DFT results

Pb3SnS2Se2 (Cmmm), at 2 GPa by r²SCAN → lowest optical phonon at the zone centre (negative if imaginary) -83.17 cm⁻¹
Ag3AsSe4 (I-42m) by r2SCAN+rVV10 → percent change of axes for 1 percent of volume (a) 0.30, percent change of axes for 1 percent of volume (c) 0.40
GeIrSe (P21/c) by r2SCAN+rVV10 → computed band gap 0.4 eV
monoclinic ZrO2 (P21/c), N on O's site next to N on O's site by HSE06 (remark: N_O–N_O(+6) may not be converged) → binding energy (positive if they attract) (N_O(+2) + N_O(+4) → N_O–N_O(+6)) 1.65 eV